Simulation summary

Ag6 Ca3 Mg2 [#229]; r²SCAN; energy above the hull (EAH): 37 meV per atom; cohesion energy: 2.67 eV/atom; Fermi-level density of states: 0.41 per eV per atom; bare Sommerfeld coefficient: 10.7 mJ/(mol K²); D_calc: 5.36 g/cc
zinc-blende SnC; PET-OMAD-S (machine-learned potential); coefficient of linear expansion at 300 K averaged over the three principal axes: 4.358 ppm/K; Grüneisen γ(300 K): 0.870; molar heat capacity at constant pressure and 300 K: 37.16 J/(mol K); entropy at 298.15 K: 41.06 J/(mol K)
Al2 Li1 Na1 Te4 [#82]; r2SCAN+rVV10; phonon entropy at 50 K: 60.0 J/(mol K); phonon entropy at 100 K: 128.8 J/(mol K); phonon entropy at 200 K: 232.8 J/(mol K); phonon entropy at 298 K: 304.8 J/(mol K); phonon entropy at 600 K: 438.4 J/(mol K); phonon entropy at 1000 K: 539.2 J/(mol K)
Mg1 S2 Zn1 [#26]; r²SCAN; phonon entropy at 50 K: 9.6 J/(mol K); phonon entropy at 100 K: 32.4 J/(mol K); phonon entropy at 200 K: 76.0 J/(mol K); phonon entropy at 298 K: 109.6 J/(mol K); phonon entropy at 600 K: 175.2 J/(mol K); phonon entropy at 1000 K: 225.2 J/(mol K)
Bi2 Fe1 Ga1 O6 [#7]; harmonic phonons (r2SCAN+U, with PBEsol+U's Born charges); ratio of upper to lower edge of the lowest phonon band gap (r2SCAN+U, 1 if no gap): 1.19; E_ZPE (r²SCAN+U): 56.0 meV per atom; phonon entropy at 298 K calculated with r²SCAN+U: 235 J/(mol K); harmonic lattice specific heat at T = 298 K at the r²SCAN+U level: 204 J/(mol K)
Co1 P2 Ru1 [#11]; r²SCAN; energy above the hull (EAH): 32 meV per atom; cohesion energy: 5.00 eV/atom; Fermi-level density of states: 0.24 per eV per atom; bare Sommerfeld coefficient: 2.28 mJ/(mol K²); D_calc: 7.35 g/cc
Ge2 Nb1 [#181], (0001) facet, 6.8 Å film; PBEsol+DMFT; linear specific heat coefficient γ: 8.547 mJ/(mol K²)
FeAl3 [Cmcm]; r²SCAN; energy above the hull (EAH): 28 meV per atom; cohesion energy: 4.06 eV/atom; Fermi-level density of states: 0.34 per eV per atom; bare Sommerfeld coefficient: 3.16 mJ/(mol K²); D_calc: 4.04 g/cc; vs experimental value: FeAl3 (C2/m): density 3.89 g/cm³
Fe1 Mn2 Zn1 [#25]; r²SCAN; energy above the hull (EAH): 69 meV per atom; cohesion energy: 3.15 eV/atom; Fermi-level density of states: 0.48 per eV per atom; bare Sommerfeld coefficient: 4.48 mJ/(mol K²); D_calc: 7.20 g/cc
K4 Np3 Se8 Tl1 [#166]; r2SCAN+rVV10; energy above the hull (EAH): 23 meV per atom; cohesion energy: 4.20 eV/atom; Fermi-level density of states: 0.29 per eV per atom; bare Sommerfeld coefficient: 10.9 mJ/(mol K²); D_calc: 5.85 g/cc; ΔE_f with SOC: -1.497 eV/atom
TaMn2Ga [P4/mmm], +3.6% biaxial strain in the (001) plane; PBEsol+DMFT; linear specific heat coefficient γ: 38.232 mJ/(mol K²)
Mn1 Mo4 V5 [#123]; r²SCAN; energy above the hull (EAH): 22 meV per atom; cohesion energy: 5.04 eV/atom; Fermi-level density of states: 0.62 per eV per atom; bare Sommerfeld coefficient: 14.7 mJ/(mol K²); D_calc: 8.14 g/cc
Sc9Mo11Ge4Si12 [Pm], element: Ge; a learned potential, harmonic, at constant volume, on a structure that the potential relaxed and DFT didn't; lattice specific heat C_v at 298 K (harmonic phonons, ML potential): 785 J/(mol K)
Hf3 N1 Ru1 [#63]; r²SCAN; energy above the hull (EAH): 62 meV per atom; cohesion energy: 7.13 eV/atom; Fermi-level density of states: 0.81 per eV per atom; bare Sommerfeld coefficient: 9.55 mJ/(mol K²); D_calc: 13.35 g/cc; ΔE_f with SOC: -1.103 eV/atom
Zr2Ti5Co2Zn [P4/mbm]; r²SCAN; energy above the hull (EAH): 50 meV per atom; cohesion energy: 4.75 eV/atom; Fermi-level density of states: 1.06 per eV per atom; bare Sommerfeld coefficient: 25.0 mJ/(mol K²); D_calc: 6.03 g/cc
GdFe6Ga6 [Immm]; r²SCAN; energy above the hull (EAH): 0.0 meV per atom; cohesion energy: 4.04 eV/atom; Fermi-level density of states: 0.41 per eV per atom; bare Sommerfeld coefficient: 12.5 mJ/(mol K²); D_calc: 8.14 g/cc
Mo1 Pt6 Ta1 [#25]; r²SCAN; energy above the hull (EAH): 13 meV per atom; cohesion energy: 6.50 eV/atom; Fermi-level density of states: 0.51 per eV per atom; bare Sommerfeld coefficient: 9.68 mJ/(mol K²); D_calc: 19.52 g/cc; ΔE_f with SOC: -0.523 eV/atom
Al3 O6 Y1 [#15]; r²SCAN; phonon entropy at 50 K: 4 J/(mol K); phonon entropy at 100 K: 23 J/(mol K); phonon entropy at 200 K: 81 J/(mol K); phonon entropy at 298 K: 140 J/(mol K); phonon entropy at 600 K: 279 J/(mol K); phonon entropy at 1000 K: 397 J/(mol K)
CsCl-type CoSi [#221], -1.5% biaxial strain in the (001) plane; PBEsol+DMFT; linear specific heat coefficient γ: 7.106 mJ/(mol K²); vs experimental value: unstrained CoSi (P213): Sommerfeld coefficient 1.3 mJ/(mol K²)
Cr2RhIr [Pmm2]; r²SCAN; energy above the hull (EAH): 0.0 meV per atom; cohesion energy: 5.09 eV/atom; Fermi-level density of states: 0.70 per eV per atom; bare Sommerfeld coefficient: 6.60 mJ/(mol K²); D_calc: 12.31 g/cc; ΔE_f with SOC: -0.207 eV/atom
B4 Ir5 Ru1 [#12]; r²SCAN; energy above the hull (EAH): 0.0 meV per atom; cohesion energy: 6.94 eV/atom; Fermi-level density of states: 0.29 per eV per atom; bare Sommerfeld coefficient: 6.9 mJ/(mol K²); D_calc: 15.83 g/cc; ΔE_f with SOC: -0.252 eV/atom
Hf2Pd2GaSb [I-42d]; r²SCAN; molar heat capacity at constant volume at 50 K: 48.6 J/(mol K); molar heat capacity at constant volume at 100 K: 105.0 J/(mol K); molar heat capacity at constant volume at 200 K: 136.2 J/(mol K); molar heat capacity at constant volume at 298 K: 143.4 J/(mol K); molar heat capacity at constant volume at 600 K: 148.2 J/(mol K); molar heat capacity at constant volume at 1000 K: 148.8 J/(mol K)
gamma-MoC [P-6m2]; r²SCAN; phonon entropy at 50 K: 0.4 J/(mol K); phonon entropy at 100 K: 3.4 J/(mol K); phonon entropy at 200 K: 14.8 J/(mol K); phonon entropy at 298 K: 26.6 J/(mol K); phonon entropy at 600 K: 55.0 J/(mol K); phonon entropy at 1000 K: 79.0 J/(mol K); vs experimental value: MoC (phase not stated): standard entropy 36.67 J/(mol K) (298 K)
Ag1 Ca2 Ge1 [#123]; r²SCAN; energy above the hull (EAH): 107 meV per atom; cohesion energy: 3.19 eV/atom; Fermi-level density of states: 0.35 per eV per atom; bare Sommerfeld coefficient: 3.28 mJ/(mol K²); D_calc: 4.47 g/cc